First-principles data

## Y2Mn2O3Se2 (I4/mmm, no. 139)
r²SCAN results
largest altermagnetic splitting: 1.35 eV
mean altermagnetic splitting: 0.643 eV
lead of the best altermagnetic order over the best other: 0.0 meV per magnetic atom

## MnO2 (I4/m, no. 87)
r²SCAN results
largest altermagnetic splitting: 0.37 eV
mean altermagnetic splitting: 0.064 eV

## YMn2CmO3Se2 (C222, no. 21)
r²SCAN results
largest altermagnetic splitting: 0.35 eV
mean altermagnetic splitting: 0.088 eV
lead of the best altermagnetic order over the best other: 3.4 meV per magnetic atom